At the r2SCAN meta-GGA level, monoclinic Ba2GeIn (P21/m) shows an elastic constant C44 of 25.6 GPa, an elastic constant C55 of 13.8 GPa, an elastic constant C66 of 15.7 GPa, an elastic constant C15 of 1.9 GPa, an elastic constant C25 of 1.7 GPa and an elastic constant C35 of 3.3 GPa. According to r²SCAN+rVV10, triclinic C10H13AgO2S2 (P-1) has an elastic constant C44 of 8.3 GPa, an elastic constant C55 of 4.9 GPa, an elastic constant C66 of 5.3 GPa, an elastic constant C14 of -3.6 GPa, an elastic constant C15 of -1.3 GPa and an elastic constant C16 of 1.6 GPa. According to r2SCAN meta-GGA, orthorhombic CuY3Zn (Cmcm) has an elastic constant C11 of 110 GPa, an elastic constant C12 of 40.0 GPa, an elastic constant C13 of 34.5 GPa, an elastic constant C22 of 89.1 GPa, an elastic constant C23 of 41.9 GPa and an elastic constant C33 of 107 GPa. According to r2SCAN meta-GGA, tetragonal Ga2IrPtSr (P4/nmm) has an elastic constant C11 of 164 GPa, an elastic constant C12 of 77.0 GPa, an elastic constant C13 of 95.0 GPa, an elastic constant C33 of 154 GPa, an elastic constant C44 of 40.5 GPa and an elastic constant C66 of 38.9 GPa. At the r²SCAN+rVV10 level, triclinic C10H18N8O14U (P-1) shows an elastic constant C11 of 24.9 GPa, an elastic constant C12 of 11.4 GPa, an elastic constant C13 of 10.5 GPa, an elastic constant C22 of 16.9 GPa, an elastic constant C23 of 12.1 GPa and an elastic constant C33 of 23.0 GPa. At the r²SCAN+rVV10 level, rhombohedral Cd4Te5Zn (R3m) shows an elastic constant C11 of 66.2 GPa, an elastic constant C12 of 32.7 GPa, an elastic constant C13 of 30.0 GPa, an elastic constant C33 of 74.7 GPa, an elastic constant C44 of 12.8 GPa and an elastic constant C14 of -5.5 GPa. According to r2SCAN meta-GGA, Sr2IrPtIn4 (Amm2) has an elastic constant C44 of 28.8 GPa, an elastic constant C55 of 30.1 GPa and an elastic constant C66 of 57.0 GPa. According to r2SCAN meta-GGA, La2CuPtO6 (P21/m) has an elastic constant C46 of -5.5 GPa. According to r2SCAN meta-GGA, Ba5Sn4 (C2/m) has an elastic constant C44 of 26.4 GPa, an elastic constant C55 of 16.0 GPa, an elastic constant C66 of 18.6 GPa, an elastic constant C15 of -3.8 GPa, an elastic constant C25 of 0.1 GPa and an elastic constant C35 of -9.3 GPa. At the r²SCAN+U level, rhombohedral Co3Na3NiO8 (R-3m) shows an elastic constant C11 of 351 GPa, an elastic constant C12 of 85.4 GPa, an elastic constant C13 of 57.3 GPa, an elastic constant C33 of 192 GPa, an elastic constant C44 of 58.0 GPa and an elastic constant C14 of -19.0 GPa. According to r2SCAN meta-GGA, monoclinic HfMnTi4 (C2/m) has an elastic constant C46 of -9.1 GPa. According to r2SCAN meta-GGA, monoclinic GaTaO4 (gallium tantalate) (C2/m) has an elastic constant C44 of 58.8 GPa, an elastic constant C55 of 52.6 GPa, an elastic constant C66 of 47.8 GPa, an elastic constant C15 of 9.5 GPa, an elastic constant C25 of -9.8 GPa and an elastic constant C35 of -6.8 GPa.